Calculated properties

Formula	Method	Remark	Result
Si (110) grown on CuCl (110)	hybrid DFT (HSE06)	this method missed its lab check	valence band discontinuity ΔEv (positive if higher in Si) 0.66 eV; conduction band discontinuity ΔEc (positive if higher in Si) -0.57 eV
C2/m MnPS3(001) on 4H SiC(0001)B, fit 2	r2SCAN+rVV10 with HSE06 band edges	-	valence band discontinuity ΔEv (positive if higher in MnPS₃) -1.65 eV; conduction band discontinuity ΔEc (positive if higher in MnPS₃) -1.80 eV